Task: estimate the r2SCAN+U result for AgCuF6Mn (P42nm, no. 102).
Answer: magnetisation 0.30 T and spin polarisation at Fermi level 100 %

Task: estimate the r²SCAN result for CrN6Na3Np2 (C2/m, no. 12).
Answer: magnetisation 0.37 T